First-principles data

ZrHfSe$_{4}$ (space group P$\bar{4}$m2) | PBE | unit cell volume 144.5 Å³ | number of formula units Z 1 | volume per atom 24.08 Å³
V$_{2}$FePt$_{9}$ (space group P4/mmm) | PBEsol | unit cell volume (12 atoms) 173.2 Å³